First-principles data

SrMnCuAs2 in I-4m2 by r²SCAN => (ρλ)_max (worst transport axis) 35.8 ×10⁻¹⁶ Ω m², transport spin polarization Pt 100 %
NaLiCuF6 in P-31m, no. 162 by N12 => DOS within ~0.4 eV of EF 0.828 states/eV per atom, spin polarization near the Fermi level -26.52 %, largest atomic spin magnetic moment 0.945 μ_B